DFT results

## Ru5CrTa6 in Cmmm, no. 65
DFT-r2SCAN results
spin wave (SW) bandwidth WSW: 189 meV

## actinium oxychloride in P4/nmm, no. 129, holes
r2SCAN + spin-orbit coupling results
Seebeck coefficient S at T = 900 K and doping concentration 1e+18 cm⁻³: 868 μV/K
Seebeck coefficient S at T = 900 K and doping concentration 1e+19 cm⁻³: 669 μV/K
Seebeck coefficient S at T = 900 K and doping concentration 1e+20 cm⁻³: 471 μV/K
Seebeck coefficient S at T = 900 K and doping concentration 1e+21 cm⁻³: 271 μV/K

## In2Sn3AgAu2 in P-4m2, no. 115
SevenNet-l3i5 (machine-learned potential) results
lowest optical-branch frequency at the BZ center (negative for an imaginary mode): -36.52 1/cm

## cubic yttria, strontium replacing yttrium, 8a site at (0, 0, 0)
DD-RSH-CAM results
remark: further charges may be stable
ZPL of the conduction-band-to-defect transition (initial charge state 0): 5.12 eV
structural relaxation energy after a defect of charge 0 captures an electron: 1.39 eV
average phonon energy ⟨ħω⟩ for electron trapping at a defect of charge 0: 48 meV
lower bound on the Huang–Rhys factor S for electron capture in charge state 0: 29.0
classical electron capture barrier ΔEb (initial charge 0): 2.52 eV
luminescence peak if a centre of charge 0 captures an electron radiatively: 3.73 eV